We ran r²SCAN on InAlGa2As2P2 (space group Pm) and found that its volume of the unit cell is 182.1 Å³ and its number of formula units Z is 1.
When Cr7C3 (space group Pnma) is calculated with GGA-PBEsol, the unit-cell volume is 364.0 Å³ and the number of atoms in the cell is 40.
We ran HSE06+D3 on Al3 As3 S2 Se1 Si3 (space group P31m) and found that its unit cell volume (Z = 1) is 279.9 Å³.
When Ca1 Ni2 Pt3 (space group P6/mmm) is calculated with r²SCAN, the unit-cell volume is 98.34 Å³ and the number of atoms in the cell is 6.
We ran r²SCAN on B2 Cr1 Fe3 (space group Fmm2) and found that its unit cell volume is 220.3 Å³ and its number of atoms in the cell is 24.
We ran r2SCAN+rVV10 on Cd1 Cu2 Ge1 Se2 Te2 (space group C2) and found that its volume of the conventional unit cell (Z = 2) is 405.9 Å³.
When AuAg (space group Pmmn) is calculated with HSE, the unit cell volume is 70.41 Å³ and the number of formula units Z is 2.
We ran DFT-LDA on Hg1 Mg1 S4 Zn2 (space group R3m) and found that its volume of the unit cell (hexagonal axes) is 504.4 Å³, its number of atoms in the cell is 24 and its volume per atom is 21.01 Å³.
When Y2Pd5Au5 (space group C2/m) is calculated with r²SCAN, the unit-cell volume (24 atoms) is 422.6 Å³.
We ran MS0 on Hf2 Sn1 (space group P6₃/mmc) and found that its cell volume V (6 atoms) is 125.0 Å³.
We ran r²SCAN on Mg3 O6 W1 (space group P2₁/c) and found that its conventional cell volume (Z = 2) is 203.8 Å³ and its volume per atom is 10.19 Å³.
We ran MACE-MPA-0+D3(BJ) (machine-learned potential) on ZnIn2SiP4 (space group I-42m) and found that its unit cell volume is 356.6 Å³ and its number of atoms in the cell is 16.
When Ti2WAl (space group P4/mmm) is calculated with GGA-PBEsol, the volume of the conventional unit cell (Z = 1) is 62.94 Å³ and the volume per atom is 15.74 Å³.
When Ba3 H5 I1 (space group P6̄m2) is calculated with r2SCAN+rVV10, the unit-cell volume (Z = 1) is 189.2 Å³.
We ran GGA-PBE on La2 O6 Ti1 V1 (space group P4/mmm) and found that its cell volume V (10 atoms) is 121.8 Å³.
We ran DFT-LDA on Hg1 Te2 Zn1 (space group P3m1) and found that its volume of the conventional unit cell is 606.8 Å³ and its number of formula units Z is 5.